{"compound": "K2LiRhH6", "space_group": "Fm-3m", "system": "reaction: release_H2", "method": "the RPA on a reaction (on r²SCAN's orbitals)", "reaction energy for H2 release in the random phase approximation [eV per molecule]": 1.03}